formula & space group & method & remark & formation energy referenced to the Cmcm phases of HfPtZn and HfPtHg [meV per atom] \\
\hline
Hf4Pt4Zn3Hg & P-1 & r2SCAN meta-GGA & doubtful: the cell and its end members may not have kept one structure & -0.740 \\